Simulation summary

Hf3ZrN3 (space group I-43m) by r2SCAN => Fermi-level DOS projected onto Hf 5d orbitals (per eV per Hf atom) 0.51, Fermi-level DOS projected onto Zr 4d orbitals (per eV per Zr atom) 1.06, Fermi-level DOS projected onto N 2p orbitals (per eV per N atom) 0.12
WGd₃B₇ (space group Cmcm) by r2SCAN => shortest B–B bond length 1.80 angstrom, shortest W–B distance 2.32 angstrom, shortest Gd–B distance 2.67 angstrom
SiSeS (space group Cmmm) by r²SCAN and r²SCAN+rVV10 => ω_LO,max 606 cm⁻¹
monoclinic Ga₂O₃, (Vac_{O} + C_{O}) complex by r2SCAN (remark: C_O–v_O(+6) may not be converged; the host may rearrange around C_O–v_O(+6)) => metastable E(6+/5+) - E_VBM 0.71 eV
Ag₂La₄N (space group P2₁/m) by r2SCAN => shortest La–N distance 2.29 angstrom, shortest La–Ag distance 3.13 angstrom
Ni₂Gd₂Si₅Ge (space group Amm2) by optB88-vdW+U => electronic DOS in a window of about ±0.2 eV centered on the Fermi energy 0.280 states/eV per atom, spin polarization near E_F 9.02 %, maximum local spin moment 6.889 Bohr magnetons
Nb₇LaO₁₂ (space group P2₁/c) by r2SCAN => B_0 181 GPa
ZnBe2S3 (space group Fdd2), (010) surface, ending in ZnBeS2 over S by r2SCAN => E_CBM − E_SS (lowest unoccupied surface state) 0.12 eV, direction-averaged surface stress (tensile positive) 0.2 N/m
ZnAu₆ (space group R3̄m) by r2SCAN => Bader volume averaged over Au sites 18.1 Å³, Bader volume averaged over Zn sites 11.6 Å³
GdCmV₂O₈ (space group I4̄m2) by r2SCAN => conduction-band effective mass parallel to the ab plane 1.4 m_0, effective mass of electrons along the crystallographic c axis 1.1 m_0
a-AlN (atomic ratio Al:N = 50:50), P_{Al}, site average by HSE06 (remark: this method failed its lab check in oxides; a learned potential made the glass; the carrier often lies away from the defect) => E(0/-) - E_VBM 3.04 eV, E_CBM - E(0/-) 0.48 eV
AlB3N4 (space group R3m), (11-20) surface, 5.4 Å film by BEEF-vdW (remark: doubtful: it includes the strain energy of another functional's geometry) => surface formation energy 0.41 J/m²
C₂H₈N₈O₆ (space group P1̄) by r²SCAN+rVV10 => C 2p PDOS per atom integrated over occupied states 2.1, occupied C 2p band center relative to the valence band maximum -5.58 eV, H 1s PDOS per atom integrated over occupied states 0.4, occupied H 1s band center relative to the valence band maximum -8.06 eV, O 2p PDOS per atom integrated over occupied states 4.5, occupied O 2p band center relative to the valence band maximum -4.04 eV
C₃₅H₂₄Cu₂N₂O₁₄ (space group P1̄) by r²SCAN+rVV10 => nitrogen electric field gradient (V_zz) -8.93 ×10²¹ V/m², asymmetry parameter η of the N EFG tensor 0.43, modulus of the nitrogen nuclear quadrupole coupling e²Qq/h 4.41 MHz, highest NQR transition frequency for N 3.78 MHz, copper electric field gradient (V_zz) -18.6 ×10²¹ V/m², asymmetry parameter η of the Cu EFG tensor 0.04
CrPS₄ (space group C2/m) by r²SCAN+rVV10 and PBEsol+U => high-frequency relative permittivity 7.83, ε_0 − ε_∞ 1.79, RI 2.80, birefringence magnitude 0.864, below-bandgap Fresnel reflectance 0.224, α_e 20.1 Å³ per formula unit
Y₄CO (space group P2/m) by r²SCAN+rVV10 => plasma frequency ω_p 2.55 eV, root-mean-square Fermi velocity 2.85 ×10⁵ m/s, interconnect figure of merit ρλ 22.3 ×10⁻¹⁶ Ω m², ω_p,min 2.27 eV, max. plasma freq. 2.89 eV, ρ_0λ along the best axis 18.1 ×10⁻¹⁶ Ω m²
Zn₄HgS₂Te₃ (space group Cm), (0 1 0) face, film thickness 8.3 Å by HSE06 => E_vac − E_CBM 3.45 eV
SmNaTe₂ (space group R3̄m), n-type carriers by HSE06 => thermoelectric power (TEP) at 900 K with doping of 1e+18 per cubic centimetre -655 μV/K, thermoelectric power (TEP) at 900 K with doping of 1e+19 per cubic centimetre -457 μV/K, thermoelectric power (TEP) at 900 K with doping of 1e+20 per cubic centimetre -264 μV/K, thermoelectric power (TEP) at 900 K with doping of 1e+21 per cubic centimetre -104 μV/K
Al₅ZnFe₄ (space group P4/m) by r2SCAN => calculated density 5.50 g/cc, cohesive energy E_c 3.99 eV per atom, total DOS at the Fermi energy 0.287 per eV per atom
Sn₃PtLa₂ (space group Imm2) by PBEsol => lowest zone-center optical phonon frequency (negative if imaginary) -53.77 cm⁻¹
zincite (ZnO), biaxially strained by -3% in the (101̄0) plane by DD-PBE0 => theoretical energy gap 2.96 eV [measured: unstrained ZnO (P63mc): band gap = 3.35 eV (300 K)]
GeTe₂ (space group P2₁/c) by r²SCAN+D3(BJ) => calculated density 5.425 g/cc, mean nearest-neighbour (NN) spacing 2.598 angstrom, a 7.251 angstrom, b-axis length 8.382 angstrom, lattice constant c 6.964 angstrom, β angle of the conventional unit cell 108.5 degrees
BSe2 (space group P21/c) by r²SCAN+rVV10 => m_e* 2.30 m_0
ZrCu₂TeS₂ (space group C2/m) by r²SCAN with spin–orbit coupling => valence-band spin splitting 0.00 meV, valence-band spin-splitting coefficient α 0.00 eV Å, spin splitting of the conduction band 0.00 meV, coefficient α of the linear-in-k spin splitting in the conduction band 0.00 eV Å
beta-Si₃N₄, (Oᵢ + C_{N}) complex by HSE06 => μ_spin(q = +2) 1 Bohr magnetons, μ_spin(q = +1) 0 Bohr magnetons, μ_spin(q = 0) 1 Bohr magnetons, μ_spin(q = -1) 0 Bohr magnetons
Sr2CaWO6 (space group P21/c), Ca vacancy, in the growth that favours it most by r²SCAN with HSE06 band edges => E_f(q = +1, E_F = E_VBM) 1.87 eV, E_f(q = -1, E_F = E_VBM) 4.59 eV, E_f(q = -2, E_F = E_VBM) 5.97 eV
SnLi₂Br₄ (space group C2/m) by r²SCAN+rVV10 => E_hull 47 meV/atom, cohesive energy E_c 3.11 eV per atom, calculated density 3.91 g/cc, SOC-corrected formation energy -1.295 eV per atom
MoTa₅ (space group P3̄m1), (101̄0) face, film thickness 12.0 Å by EAM (force field) => surface formation energy 2.47 J/m²
ScGe2SbSe4S (space group Cm) by PET-OMat-S (machine-learned potential) (remark: doubtful: the cell and its end members may not have kept one structure) => formation energy referenced to the Cm phases of ScGe₂SbSe₅ and ScGe₂SbS₅ 0.129 meV/atom
Pt₉Mg₁₆ (space group F4̄3m) by r2SCAN => formation enthalpy -0.72 eV per atom
ReAcRb₂N₄ (space group Pmn2₁) by r2SCAN => m_e* 1.30 m_0
AlMnGe (space group Cm) by r2SCAN => manganese electric field gradient (V_zz) 2.39 ×10²¹ V/m², asymmetry parameter η of the Mn EFG tensor 0.39, modulus of the manganese nuclear quadrupole coupling e²Qq/h 19.0 MHz, highest NQR transition frequency for Mn 5.56 MHz, aluminum electric field gradient (V_zz) 0.80 ×10²¹ V/m², asymmetry parameter η of the Al EFG tensor 0.97